{"formula": "RuFe2ZnC", "sg": "P4/mmm", "xc": "PBEsol+SOC", "remark": "other calculations of this phase find no net moment", "total moment μ_tot [μB per formula unit]": 3.87}
{"formula": "HgCd3Se4", "sg": "C2/m", "xc": "DFT (r2SCAN)", "total moment μ_tot [μB per formula unit]": 0.00}
{"formula": "Rb2IrCl2Br4", "sg": "I4/mmm", "xc": "DFT (r2SCAN)", "remark": "another spin order may be lower", "total moment μ_tot [μB per formula unit]": 1.00}
{"formula": "TaCrN2", "sg": "P-6", "xc": "DFT (PBEsol)", "remark": "another spin order may be lower", "total moment μ_tot [μB per formula unit]": 1.12}
{"formula": "UN", "sg": "R-3m", "xc": "DFT (r2SCAN)", "total moment μ_tot [μB per formula unit]": 0.00}
{"formula": "Sr4SiSe2", "sg": "Pmmn", "xc": "DFT (r2SCAN)", "total moment μ_tot [μB per formula unit]": 0.00}
{"formula": "Mn3Fe2SiC", "sg": "Fd-3m", "xc": "DFT (r2SCAN)", "total moment μ_tot [μB per formula unit]": 0.00}
{"formula": "LiYb4AuO8", "sg": "Cmmm", "xc": "DFT (r2SCAN)", "total moment μ_tot [μB per formula unit]": 0.00}